Calculated properties

Q: What does r²SCAN give for Al2CuCo (No. 123) (remark: other calculations of this phase find no net moment)?
A: The magnetic moment per formula unit is 0.60 μB.

Q: What does r²SCAN give for NaBe4VO7 (P63mc)?
A: The net magnetic moment is 0.00 μB/formula unit.

Q: What does r²SCAN give for LaSiO3F (No. 190)?
A: The total magnetic moment is 0.00 μB/formula unit.

Q: What does r2SCAN+U give for Na3UO4 (I4/mmm)?
A: The magnetic moment per formula unit is 0.00 μB.